Au5Ag [R32] | MACE-MPA-0 (machine-learned potential) | unit cell volume (hexagonal axes) 325.1 Å³ | number of formula units Z 3 | volume per atom 18.06 Å³
TaTiN2 [P31m, no. 157] | BEEF-vdW | unit cell volume 133.7 Å³ | number of formula units Z 3
Mn5PdPt4 [C2/m, no. 12] | r2SCAN | unit cell volume (Z = 2) 293.8 Å³
collapsed tetragonal CaFe2As2 | LDA | unit cell volume (10 atoms) 152.3 Å³
Pb2ZnF6 [P31c] | PBEsol | unit cell volume (18 atoms) 254.3 Å³
Y2CoNi [I41md, no. 109] | r2SCAN | unit cell volume (16 atoms) 331.2 Å³
Cr2Ta2O11 [R-3m, no. 166] | r2SCAN+rVV10 | unit cell volume (hexagonal axes) 629.5 Å³ | number of atoms in the cell 45 | volume per atom 13.99 Å³
Cd4SSe3 [P-4m2, no. 115] | SG4 | unit cell volume 218.9 Å³ | number of formula units Z 1 | volume per atom 27.36 Å³